Computed values

crystal, symmetry, system, lab value, theory, remark, result
CdxMg1−xS (x = 0.9375)/InAs1−xPx (x = 0.8125) heterojunction on a (110) InP substrate, -, -, -, HSE06+SOC, this method failed a lab check: barrier for electrons, electron barrier from the first layer into the second 0.097 eV
MoIr2, Pnma, -, -, r²SCAN, -, mean Bader basin volume (Mo) 12.0 Å³; mean Bader basin volume (Ir) 15.8 Å³
alpha-quartz SiO2, -, Hf substituting for Si paired with a Na interstitial (Hf_Si–Na_i), -, HSE06, the host may rearrange around Hf_Si–Na_i(-1); shallow levels aren't counted, lowest stable charge -1 e
TiTe, P6_3/mmc, -, -, r²SCAN, -, unscreened plasma energy of free electrons 1.59 eV; lowest plasmon 17.76 eV; sunlight absorbed by an opaque piece 60 %; daylight through a 10 nm film 47 %; mean interband ε2 from 800 to 2500 nm 20
SnBa2Te3, C2/c, at 3 GPa, -, TASK, -, calculated smallest direct gap 2.260 eV
FePd8Al2, Immm, -, -, r²SCAN, -, net magnetic moment 0.00 μB/atom
"film of RuAl(110) on KNdTe2(10-14), fit 2", -, -, -, r2SCAN+rVV10 with HSE06 band edges, this method failed a lab check: a barrier's change between two metals on one substrate; 4f levels left out, electron barrier 0.637 eV; hole barrier 0.952 eV
W3NpRb2O12, R-3m, -, -, r2SCAN+U, -, mean Bader basin volume (Rb) 30.6 Å³; mean Bader basin volume (Np) 16.4 Å³; mean Bader basin volume (W) 8.5 Å³; mean Bader basin volume (O) 15.7 Å³
C16H9NO2S, P-1, -, -, r2SCAN+rVV10, -, volume 10.6 Å³/atom
γ-CuI, F-43m, -, formation enthalpy -68.2 kJ/mol (298 K), PBEsol, -, formation energy -0.29 eV/atom
ordered Zr0.5Ti1.5N, Amm2, -, -, PBEsol, -, density of states within about 0.4 eV of the Fermi level 0.535 states/eV per atom; shear modulus (Hill average) 121.2 GPa; Young's modulus (Hill average) 304.5 GPa; highest zone-centre vibration of the computed cell 621.4 cm⁻¹; energy of mixing from Zr2N and Ti2N in the Pnnm structure 38.66 meV/atom; Poisson's ratio (Hill average) 0.256
Cu4Ni3Y2, Fmmm, -, -, r²SCAN, -, mean Bader basin volume (Y) 14.2 Å³; mean Bader basin volume (Ni) 13.6 Å³; mean Bader basin volume (Cu) 15.2 Å³